At the r²SCAN level, the (215) facet of tetragonal TaW2Mo2 (No. 139) shows a work function of 4.08 eV.

At the r²SCAN level, the (100) facet of cubic TaCr2 (No. 227) (terminated by Ta over 2 Cr) shows a work function of 4.00 eV.

At the r²SCAN level, the (110) facet of rocksalt CeN (terminated by CeN over CeN) shows a work function of 2.39 eV.

At the r²SCAN level, the (010) facet of orthorhombic LiBa3Ru2O9 (No. 63) (terminated by Ba over a half-occupied layer of Li2O2 and 4 O) shows a work function of 3.80 eV.

According to r²SCAN, the (011) facet of orthorhombic Y6GaAl2 (No. 71) (terminated by YAl over 2 Y) has a work function of 3.57 eV.

At the r²SCAN level, the (011) facet of orthorhombic Mg2Ir2Ge (No. 71) (terminated by Ir over Mg) shows a work function of 4.10 eV.

According to r²SCAN, the (010) surface of Y5Ga3 (C2/m) (ending in Y2Ga2 over 2 Y) has a work function of 3.35 eV.

According to r²SCAN, the (011) facet of orthorhombic Sc2Hf2ZrGe3 (No. 63) has a work function of 3.64 eV.